Simulation summary

TlCu2TaTe4 (#5), temperature: 600, bands: hse06, carriers: holes, doping: 19 by AMSET without the carriers' screening of phonons (r²SCAN's bands fitted to HSE06's, with spin-orbit coupling) → S (AMSET, p = 10¹⁹ cm⁻³, T = 600 K) 417 uV/K, (S²σ)_max for hole doping (AMSET, T = 600 K) 4.9 μW/(cm K²), (S²σ)_max for hole doping along the highest-PF axis (AMSET, T = 600 K) 6.4 μW/(cm K²), best-to-worst-axis S²σ ratio at 600 K from AMSET, at the hole concentration that maximises the best-axis S²σ 2.2, p-type zT_max at 600 K for an assumed κ_lat 0.24